Formula & Symmetry & System & Theory & Remark & Result \\
\hline
wurtzite GaN & P63mc & interstitial Li & r2SCAN with HSE06 band edges & - & transition level above valence band (+1/0) 3.17 eV; transition level below conduction band (+1/0) 0.03 eV \\
monoclinic ZrO2 & P21/c & interstitial H next to interstitial O & HSE & - & transition level above valence band (+1/-1) 2.07 eV; transition level below conduction band (+1/-1) 3.14 eV; transition level above valence band (-1/-3) 4.59 eV; transition level below conduction band (-1/-3) 0.62 eV \\
M-type terbium tantalate & - & Ta self-interstitial & r2SCAN with HSE06 band edges & further charges may be stable; 4f levels left out & transition level above valence band (+5/+3) 2.99 eV; transition level below conduction band (+5/+3) 2.72 eV; transition level above valence band (+3/+2) 3.61 eV; transition level below conduction band (+3/+2) 2.09 eV; transition level above valence band (+2/+1) 3.63 eV; transition level below conduction band (+2/+1) 2.08 eV \\
BaSnS3 & Pnma & N substitutional on S, 4c (0.47, 0.25, 0.1) & r2SCAN+rVV10 with HSE06 band edges & further charges may be stable & transition level above valence band (+1/-1) 0.79 eV; transition level below conduction band (+1/-1) 0.90 eV \\
CsTeSe3 & P21/c & Te vacancy & r2SCAN+rVV10 with HSE06 band edges & further charges may be stable; From another starting structure this defect rearranged the whole cell, so a lower form exists, its energies are upper limits, and its levels may be wrong & transition level above valence band (0/-2) 0.59 eV; transition level below conduction band (0/-2) 0.71 eV \\
monoclinic hafnium oxide & P21/c & pair made of a Ca substitutional on Hf and a Si substitutional on Hf & HSE & the host may rearrange around Ca_Hf–Si_Hf(0) & transition level above valence band (0/-2) 1.57 eV; transition level below conduction band (0/-2) 4.12 eV \\
AgInGeTe4 & I-4 & vacant In site & r2SCAN+rVV10 with HSE06 band edges & further charges may be stable & transition level above valence band (0/-1) 0.03 eV; transition level below conduction band (0/-1) 1.32 eV; transition level above valence band (-1/-2) 0.94 eV; transition level below conduction band (-1/-2) 0.41 eV; transition level above valence band (-2/-3) 1.06 eV; transition level below conduction band (-2/-3) 0.29 eV \\
InGeO3 & P-31m & interstitial H & HSE & - & transition level above valence band (+1/0) 2.69 eV; transition level below conduction band (+1/0) 0.05 eV \\
a-InGaZnO (atomic ratio In:Ga:Zn:O = 14.3:14.3:14.3:57.1) & - & tungsten-on-gallium substitution, mean value for the sites sampled & r²SCAN & the same calculation in HSE06 failed its lab check; a learned potential made the glass; only 1 of 6 sites gave a value & transition level above valence band (+1/0) 2.50 eV; transition level above valence band (0/-1) 2.52 eV \\
silica & C2221 & Al substitutional on Si & DD-RSH-CAM & further charges may be stable & transition level above valence band (0/-1) 3.98 eV; transition level below conduction band (0/-1) 7.04 eV \\
sinoite (disilicon dinitride oxide) & - & pair made of a F substitutional on O and a vacant N site & r²SCAN & F_O–v_N can rearrange into a lower defect & transition level above valence band (-1/-2) 4.31 eV \\
pyrochlore indium germanate & - & vacant O site, 48f (0.42, 0.12, 0.12) & HSE & further charges may be stable & transition level above valence band (+2/+1) 3.06 eV; transition level below conduction band (+2/+1) 0.03 eV; transition level above valence band (+1/0) 3.09 eV; transition level below conduction band (+1/0) 0.00 eV \\
silicon oxide phosphate & R-3 & Si self-interstitial & HSE & - & transition level above valence band (+4/+2) 0.44 eV; transition level below conduction band (+4/+2) 7.41 eV; transition level above valence band (+2/0) 4.05 eV; transition level below conduction band (+2/0) 3.80 eV; transition level above valence band (0/-1) 6.03 eV; transition level below conduction band (0/-1) 1.81 eV \\
zinc antimonate & P42/mnm & vacant Sb site & r2SCAN with HSE06 band edges & - & transition level above valence band (0/-1) 2.10 eV; transition level below conduction band (0/-1) 0.66 eV; transition level above valence band (-1/-3) 2.73 eV; transition level below conduction band (-1/-3) 0.04 eV \\
glassy Al25Hf12.5O62.5 & - & vacant O site, mean across sites & HSE & this method failed its lab check; a learned potential made the glass & transition level above valence band (-1/-2) 5.30 eV; transition level below conduction band (-1/-2) 0.43 eV; transition level above valence band (+2/0) 4.26 eV; transition level below conduction band (+2/0) 1.47 eV; transition level above valence band (0/-2) 5.23 eV; transition level below conduction band (0/-2) 0.50 eV \\
Sr7Zr(BO3)6 & R-3 & vacant B site & HSE & - & transition level above valence band (-1/-3) 3.37 eV; transition level below conduction band (-1/-3) 2.50 eV \\
BaSm2PtO5 & P4/mbm & O self-interstitial & HSE & further charges may be stable; 4f levels left out & transition level above valence band (0/-1) 1.38 eV; transition level below conduction band (0/-1) 2.52 eV; transition level above valence band (-1/-2) 2.53 eV; transition level below conduction band (-1/-2) 1.37 eV \\
β-gallium oxide & C2/m & pair made of a vacant O site and a H interstitial & r²SCAN & the atom fills the vacancy; at or just beyond a band edge in HSE06 & transition level above valence band (+1/-1) 3.38 eV \\
Ge4Se9 & Pca21 & Sb substitutional on Se, site 4a: 0.15 0.34 0.48 & DD-RSH-CAM & - & transition level above valence band (+1/0) 1.13 eV; transition level below conduction band (+1/0) 1.89 eV; transition level above valence band (0/-1) 2.01 eV; transition level below conduction band (0/-1) 1.01 eV \\
cubic hafnium pyrovanadate & Pa-3 & vacant O site, Wyckoff position 24d at (0.06, 0.7, 0.41) & r2SCAN with HSE06 band edges & further charges may be stable & transition level above valence band (+2/+1) 3.16 eV; transition level below conduction band (+2/+1) 0.98 eV \\
ordered Hg0.5Cd0.5S & Pna21 & S self-interstitial & HSE & further charges may be stable & transition level above valence band (+2/0) 0.57 eV; transition level below conduction band (+2/0) 0.76 eV \\
glassy Al28.57Mg14.29O57.14 & - & electrons trapped by the film itself, mean across sites & HSE & this method failed its lab check; a learned potential made the glass; often metastable & transition level above valence band (0/-1) 5.42 eV; transition level below conduction band (0/-1) -0.24 eV; transition level above valence band (-1/-2) 5.07 eV; transition level below conduction band (-1/-2) 0.10 eV; transition level above valence band (0/-2) 5.24 eV; transition level below conduction band (0/-2) -0.07 eV \\
Mg2HgS3 & Fdd2 & S antisite on the Hg site & r2SCAN with HSE06 band edges & further charges may be stable & transition level above valence band (+2/+1) 0.39 eV; transition level below conduction band (+2/+1) 2.36 eV; transition level above valence band (+1/0) 1.03 eV; transition level below conduction band (+1/0) 1.72 eV; transition level above valence band (0/-2) 1.97 eV; transition level below conduction band (0/-2) 0.77 eV \\
Mg2ZnO3 & P-3m1 & Li substitutional on Zn & DD-RSH-CAM & further charges may be stable & transition level above valence band (+1/-1) 1.24 eV; transition level below conduction band (+1/-1) 5.47 eV \\
PtF4 & Fdd2 & interstitial Li & r2SCAN with HSE06 band edges & - & transition level above valence band (+1/0) 2.32 eV; transition level below conduction band (+1/0) 1.12 eV \\
ordered GaSb0.25As0.75 & P-43m & Si substitutional on Ga & HSE & - & transition level above valence band (+1/0) 0.84 eV; transition level below conduction band (+1/0) 0.00 eV \\
glassy Ge33.33O66.67 & - & electrons trapped by the film itself, mean across sites & HSE & this method failed its lab check; a learned potential made the glass; often metastable & transition level above valence band (0/-1) 5.59 eV; transition level below conduction band (0/-1) -0.37 eV \\
mercury(II) hydroxide nitrate & P21/c & Hg self-interstitial & r2SCAN+rVV10 with HSE06 band edges & further charges may be stable & transition level above valence band (+2/0) 2.06 eV; transition level below conduction band (+2/0) 1.72 eV \\
spodumene (LiAlSi2O6) & - & Al antisite on the Si site & r2SCAN with HSE06 band edges & - & transition level above valence band (+1/0) 0.05 eV; transition level below conduction band (+1/0) 7.49 eV; transition level above valence band (0/-1) 1.51 eV; transition level below conduction band (0/-1) 6.03 eV \\
Ba2ScO3F & I4mm & vacant F site & DD-RSH-CAM & - & transition level above valence band (+1/0) 4.10 eV; transition level below conduction band (+1/0) 2.41 eV; transition level above valence band (0/-1) 5.43 eV; transition level below conduction band (0/-1) 1.07 eV \\
β-thorium tetrachloride & - & Th self-interstitial & DD-RSH-CAM & further charges may be stable; From another starting structure this defect rearranged the whole cell, so a lower form exists, its energies are upper limits, and its levels may be wrong & transition level above valence band (+1/-1) 5.43 eV; transition level below conduction band (+1/-1) 1.34 eV; transition level above valence band (-1/-2) 6.21 eV; transition level below conduction band (-1/-2) 0.56 eV \\
zinc-blende ZnSe & F-43m & In on Zn's site next to a vacancy of Se & r²SCAN & - & transition level above valence band (+3/+1) -0.07 eV; transition level above valence band (+1/-1) 1.61 eV \\